First-principles data

At the r2SCAN level, Y4AsS3 (Pm-3m) shows a magnetic moment of 0.00 μ_B/atom.

According to HSE06, Ti3Ge2O10 (Cmm2) has a magnetic moment of 0.00 μ_B/atom.

At the r2SCAN level, CaScPd2 (Fm-3m) shows a magnetic moment of 0.00 μ_B/atom.

According to r2SCAN+rVV10, FeNb3Se8S2 (Pm) has a magnetic moment of 0.00 μ_B/atom.

According to r2SCAN+U, PuBrCl2 (Cc) has a magnetic moment of 1.25 μ_B/atom.

At the r2SCAN level, KNaEuNbO5 (P4/nmm) shows a magnetic moment of 0.00 μ_B/atom.

At the r2SCAN level, Ni6SiAs (Cmcm) shows a magnetic moment of 0.00 μ_B/atom.

At the r2SCAN level, Sc2NbCrC3 (Cmcm) shows a magnetic moment of 0.00 μ_B/atom.

At the r2SCAN level, CuNi4Se8 (F-43m) shows a magnetic moment of 0.02 μ_B/atom.

According to r2SCAN, Cs3RbPb5Po(CO3)4F4 (R3m) has a magnetic moment of 0.00 μ_B/atom.

According to r2SCAN, double perovskite Ba2MgTeO6 has a magnetic moment of 0.00 μ_B/atom.

According to r2SCAN, MnCr2HfS6 (R3) has a magnetic moment of 0.10 μ_B/atom.

At the LDA level, Fe2Si (P-3m1) (+1% biaxial strain in the (0001) plane) shows a magnetic moment of 0.64 μ_B/atom.

According to r2SCAN, LiBeN (Cmce) has a magnetic moment of 0.00 μ_B/atom.

At the HSE06 level, CoSiSO2 (Pmc21) (P = 4 GPa) shows a magnetic moment of 0.20 μ_B/atom.

According to PBEsol+SOC, FePt4AgGa2 (P4/mmm) (remark: not the ground state) has a magnetic moment of 0.43 μ_B/atom.

According to r2SCAN, V2Ni2Rh (C2/m) has a magnetic moment of 0.00 μ_B/atom.

According to r2SCAN, NbCrMnAl (F-43m) has a magnetic moment of 0.75 μ_B/atom.

At the r2SCAN level, In2CuVS4 (Amm2) shows a magnetic moment of 0.25 μ_B/atom.

At the r2SCAN+rVV10 level, C10H18Cl4N4O2W (C2/c) shows a magnetic moment of 0.00 μ_B/atom.

At the r2SCAN+rVV10 level, Na2AgPdBr6 (P1) shows a magnetic moment of 0.10 μ_B/atom.

At the r2SCAN level, ZnCr3O4 (Cm) shows a magnetic moment of 0.00 μ_B/atom.

According to r2SCAN, MnRuRhGa (R3m) (P = 6 GPa) has a magnetic moment of 0.00 μ_B/atom.

According to r2SCAN+rVV10, BiAuO(SO4) (Pbca) has a magnetic moment of 0.00 μ_B/atom.